Computed values

MoO₃ (Pbcn); DFT-HSE06; magnetic moment: 0.00 μB/formula unit
CeO₃V (Pm3̄m); DFT-PBEsol (remark: doubtful; another spin order may be lower); magnetic moment per formula unit: 1.58 μB
V2Fe2Al2O9 (P2); DFT-r2SCAN; magnetic moment: 0.00 μB/formula unit
CaMgO₈W₂ (P4̄n2); PBE0; magnetic moment: 0.00 μB/formula unit
trirutile CoO₆Ta₂; r2SCAN+U; total magnetization: 0.00 μB per formula unit
GeNi₅ (C2/m); vdW-DF2; total spin moment per formula unit: 0.71 μB
Cr₄Se₈Zr (P3̄m1); DFT-PBEsol (remark: another spin order may be lower); magnetic moment: 10.80 μB per formula unit
CrCuS₄Ti (Pnma); DFT-r2SCAN; magnetic moment: 0.00 μB per formula unit
MgNi2 (P63/mmc); DFT-r2SCAN (remark: the magnetic order is undecided); net moment: 0.7 μB/formula unit
AgIn₃Y₆ (P2₁/m); DFT-r2SCAN; total spin moment per formula unit: 1.48 μB
B₂CaGeO₆ (C2/c); DFT-r2SCAN; total spin moment: 0.00 μB per formula unit
CuIn₂LiSe₄ (I4̄); r2SCAN+rVV10; magnetic moment per formula unit: 0.00 μB
HTi (R3̄m); DFT-r2SCAN (remark: the magnetic order is undecided); net moment: 0.29 μB/formula unit
CrMnO₆Ti (P312); DFT-HSE06 (remark: not the ground state); magnetic moment: 5.00 μB/formula unit
murchisite (Cr₅S₆) (P3̄1c); DFT-r2SCAN (remark: not the ground state); net magnetic moment: 18.00 μB/formula unit
AgBiNiTeO6 (Pc); r2SCANh; total spin moment: 0.00 μB per formula unit
MgP₄ (P2₁/c); HSEsol; net magnetic moment: 0.00 μB per formula unit
CoFeNi₂ (Pmmn); DFT-r2SCAN; magnetic moment: 5.81 μB per formula unit
La₈O₂₈Tc₃Zr₅ (R3̄m); DFT-r2SCAN; total spin moment: 0.00 μB/formula unit
Ba3Gd2P4S16 (Pbcn); DFT-HSE06 (remark: in its own antiferromagnetic order); total magnetization: 0.00 μB per formula unit
BeCuF₆Tl₂ (C2/c); DFT-r2SCAN; magnetic moment per formula unit: 1.0 μB
Co₃Ni₂Pt (P3m1); PBEsol+SOC (remark: another spin order may be lower); total spin moment: 6.72 μB/formula unit
EuGeLi₂ (Pmmn); DFT-r2SCAN; total spin moment: 7.01 μB per formula unit
Rh₃ScSi₇ (R3̄c); DFT-r2SCAN; net magnetic moment: 0.00 μB per formula unit
Tl2ScGaSe4 (P2/m); DFT-r2SCAN; net moment: 0.00 μB/formula unit
BiO₃Rb₃ (P2₁3); DFT-r2SCAN; net magnetic moment per f.u.: 0.00 Bohr magnetons
Al₂CuPt (Fm3̄m); DFT-PBEsol; magnetic moment: 0.00 μB per formula unit
Ga₃La₂Si (P6/mmm); DFT-r2SCAN; magnetic moment: 0.00 μB per formula unit
Be₂N₄SiSn (I4̄); DFT-r2SCAN; total spin moment per formula unit: 0.00 μB
BLaO₃ (P2₁3); DFT-r2SCAN; net moment: 0.00 μB/formula unit
SrCa7Mn8O23 (Pm); r2SCAN+U; magnetic moment: 26.00 μB/formula unit
Cl₃CsSc (P6₃/mmc); DFT-PBEsol; net magnetic moment per f.u.: 0.00 Bohr magnetons